{"compound": "monoclinic TaFeSr₂O₆", "space_group": "P2₁/c", "system": "O vacancy hopping, ion charge: -2, path: the easiest that leads in all three directions", "method": "r2SCAN+U on a learned potential's paths", "migration energy for three-dimensional diffusion [eV]": 0.86}